Simulation summary

AgBiCuF6 (space group C2/c); r2SCAN+U; sizes of spin moments (with spin-orbit coupling, Cu): 0.79 μB
Nb3CrRu2 (space group P4/mmm); r2SCAN meta-GGA; volume: 15 Å³ per atom